Computed values

| formula | symmetry | case | theory | remark | result | experiment |
|---|---|---|---|---|---|---|
| NaLiS | P4/nmm | - | PBEsol | - | lowest optical phonon frequency at Γ (imaginary shown as negative) 138.6 cm^-1; average linear thermal expansion coefficient at 300 K 27.20 ppm/K; CTE perpendicular to c at 300 K 32.12 ppm/K; linear thermal expansivity along c at 300 K 17.37 ppm/K; Grüneisen parameter at 300 K 1.441; heat capacity at constant pressure (300 K) 68.43 J/(mol K) | - |
| HfRhIn | Cmcm | - | r2SCAN | - | formation energy relative to the convex hull 83 meV atom⁻¹; atomisation energy per atom 5.37 eV per atom; total DOS at the Fermi energy 0.30 per eV per atom; bare linear specific-heat coefficient γb 2.10 mJ/(mol K²); mass per unit volume 11.83 g/cm³; formation energy E_f calculated with spin–orbit coupling (SOC) -0.639 eV per atom | - |
| Na₅Pr₄Ge₄O₁₆F | No. 82 | - | r²SCAN, quasi-harmonic to first order, at constant pressure, with the electrons' part, if any | - | Cp(300 K) from r2SCAN 612 J/(mol K) | - |
| LaAl₃Te₆ | No. 15 | - | PET-MAD, harmonic, on a structure that the potential relaxed and DFT didn't | - | upper-to-lower edge frequency ratio of the lowest phonon band gap (machine-learning potential, 1 if no gap) 1.67; vibrational zero-point energy calculated with a machine learning force field 27.7 meV atom⁻¹; vibrational contribution to the entropy at T = 298 K (ML potential) 404 J/(mol K) | - |
| LaAu₈Bi₃ | No. 160 | - | r2SCAN | - | formation energy relative to the convex hull 51 meV atom⁻¹; atomisation energy per atom 3.42 eV per atom; total DOS at the Fermi energy 0.23 per eV per atom; bare linear specific-heat coefficient γb 6.6 mJ/(mol K²); mass per unit volume 14.81 g/cm³; formation energy E_f calculated with spin–orbit coupling (SOC) -0.221 eV per atom | - |
| Mn₃WO₆ | No. 148 | - | harmonic phonons in HSE06 (as a correction to r²SCAN's, with PBEsol+U's Born charges) | - | vibrational entropy at 298 K (HSE06) 223 J/(mol K); HSE06 harmonic constant-volume heat capacity CV at 298 K 199 J/(mol K); first phononic band gap edge ratio ω_top/ω_bottom from HSE06 (1 when there is no gap) 1.1; highest zone-centre mode wavenumber from HSE06 neglecting LO/TO splitting 832 cm^-1; minimum phonon frequency ω_min from the HSE06 hybrid functional (negative if imaginary, otherwise 0) 0 cm^-1; HSE06 frequency of the softest zone-centre optic mode (negative when imaginary) 65 cm^-1 | - |
| CrSi₂ | No. 70 | - | r2SCAN | - | isochoric molar heat capacity at 50 K 2.7 J/(mol K); isochoric molar heat capacity at 100 K 18.6 J/(mol K); isochoric molar heat capacity at 200 K 48.0 J/(mol K); isochoric molar heat capacity at 298 K 60.6 J/(mol K); isochoric molar heat capacity at 600 K 70.8 J/(mol K); isochoric molar heat capacity at 1000 K 73.5 J/(mol K) | CrSi2 (P6222): heat capacity 58.8 J/(mol K) (298 K) |
| CoNi4 | R-3m | +2.4% uniaxial strain along [0001] | PBEsol+DMFT | - | electronic specific-heat coefficient γ 86.35 mJ/(mol K²) | - |
| Au2GaBi | Pmmn | - | r2SCAN | - | formation energy relative to the convex hull 26 meV atom⁻¹; atomisation energy per atom 3.09 eV per atom; total DOS at the Fermi energy 0.36 per eV per atom; bare linear specific-heat coefficient γb 3.36 mJ/(mol K²); mass per unit volume 12.56 g/cm³; formation energy E_f calculated with spin–orbit coupling (SOC) -0.094 eV per atom | - |
| Ba2Pt6GaGe | R-3m | - | r2SCAN | - | formation energy relative to the convex hull 37 meV atom⁻¹; atomisation energy per atom 5.26 eV per atom; total DOS at the Fermi energy 0.49 per eV per atom; bare linear specific-heat coefficient γb 11.5 mJ/(mol K²); mass per unit volume 12.06 g/cm³; formation energy E_f calculated with spin–orbit coupling (SOC) -0.732 eV per atom | - |
| Cs₂CdBr₂Cl₂ | No. 139 | - | r²SCAN+rVV10 | - | S_vib at 50 K 73.5 J/(mol K); S_vib at 100 K 161.0 J/(mol K); S_vib at 200 K 270.2 J/(mol K); S_vib at 298 K 338.1 J/(mol K); S_vib at 600 K 458.5 J/(mol K); S_vib at 1000 K 547.4 J/(mol K) | - |
| BaCa₃Pt | No. 2 | - | r²SCAN+rVV10 | - | formation energy relative to the convex hull 52 meV atom⁻¹; atomisation energy per atom 3.44 eV per atom; total DOS at the Fermi energy 0.69 per eV per atom; bare linear specific-heat coefficient γb 8.15 mJ/(mol K²); mass per unit volume 3.73 g/cm³; formation energy E_f calculated with spin–orbit coupling (SOC) -0.414 eV per atom | - |
| amorphous Hf56Zr44 oxide | - | - | r²SCAN+rVV10 | a learned potential made the glass | vibrational entropy at 300 K 2.36 k_B per atom; vibrational zero-point energy 67.9 meV atom⁻¹ | - |
| CoInSn | No. 70 | - | r2SCAN | - | formation energy relative to the convex hull 92 meV atom⁻¹; atomisation energy per atom 3.37 eV per atom; total DOS at the Fermi energy 0.50 per eV per atom; bare linear specific-heat coefficient γb 3.57 mJ/(mol K²); mass per unit volume 8.85 g/cm³; formation energy E_f calculated with spin–orbit coupling (SOC) 0.087 eV per atom | - |
| Ni₇Ag | No. 225 | on the lattice of Pd7Ag | PBEsol+DMFT | - | electronic specific-heat coefficient γ 512.16 mJ/(mol K²) | - |
| Na₄Np₃TaN₈ | No. 166 | - | r2SCAN | - | atomisation energy per atom 5.09 eV per atom; total DOS at the Fermi energy 0.13 per eV per atom; bare linear specific-heat coefficient γb 5.0 mJ/(mol K²); mass per unit volume 8.15 g/cm³; formation energy E_f calculated with spin–orbit coupling (SOC) -1.135 eV per atom | - |
| ScPt₂ZnGa₂ | No. 164 | - | r2SCAN | - | formation energy relative to the convex hull 75 meV atom⁻¹; atomisation energy per atom 4.56 eV per atom; total DOS at the Fermi energy 0.41 per eV per atom; bare linear specific-heat coefficient γb 5.76 mJ/(mol K²); mass per unit volume 11.01 g/cm³; formation energy E_f calculated with spin–orbit coupling (SOC) -0.785 eV per atom | - |
| La₂MnIr₄Ga₃ | No. 115 | - | r2SCAN | - | formation energy relative to the convex hull 0.0 meV atom⁻¹; atomisation energy per atom 5.58 eV per atom; total DOS at the Fermi energy 0.36 per eV per atom; bare linear specific-heat coefficient γb 8.5 mJ/(mol K²); mass per unit volume 11.5 g/cm³; formation energy E_f calculated with spin–orbit coupling (SOC) -0.756 eV per atom | - |
| AgAlSe₂ | No. 156 | - | r2SCAN | - | isochoric molar heat capacity at 50 K 38.4 J/(mol K); isochoric molar heat capacity at 100 K 66.8 J/(mol K); isochoric molar heat capacity at 200 K 88.0 J/(mol K); isochoric molar heat capacity at 298 K 94.0 J/(mol K); isochoric molar heat capacity at 600 K 98.4 J/(mol K); isochoric molar heat capacity at 1000 K 99.2 J/(mol K) | - |
| LaNi₂Ga₅ | No. 71 | - | PBEsol+DMFT | - | electronic specific-heat coefficient γ 7.040 mJ/(mol K²) | - |
| BaSr₅Au₃ | No. 10 | - | r2SCAN | - | formation energy relative to the convex hull 3 meV atom⁻¹; atomisation energy per atom 2.95 eV per atom; total DOS at the Fermi energy 0.57 per eV per atom; bare linear specific-heat coefficient γb 12.15 mJ/(mol K²); mass per unit volume 5.02 g/cm³; formation energy E_f calculated with spin–orbit coupling (SOC) -0.583 eV per atom | - |
| Sr₃Ag₃Zn | No. 12 | - | r2SCAN | - | formation energy relative to the convex hull 7 meV atom⁻¹; atomisation energy per atom 2.49 eV per atom; total DOS at the Fermi energy 0.46 per eV per atom; bare linear specific-heat coefficient γb 7.63 mJ/(mol K²); mass per unit volume 5.38 g/cm³ | - |
| Li₃MnNp₃Se₈ | No. 166 | - | r2SCAN | - | formation energy relative to the convex hull 37 meV atom⁻¹; atomisation energy per atom 4.27 eV per atom; total DOS at the Fermi energy 0.42 per eV per atom; bare linear specific-heat coefficient γb 15.0 mJ/(mol K²); mass per unit volume 6.37 g/cm³; formation energy E_f calculated with spin–orbit coupling (SOC) -1.496 eV per atom | - |
| Mg₄Ag₅Ga₂ | No. 12 | - | r2SCAN | - | formation energy relative to the convex hull 46 meV atom⁻¹; atomisation energy per atom 2.56 eV per atom; total DOS at the Fermi energy 0.25 per eV per atom; bare linear specific-heat coefficient γb 6.5 mJ/(mol K²); mass per unit volume 6.57 g/cm³ | - |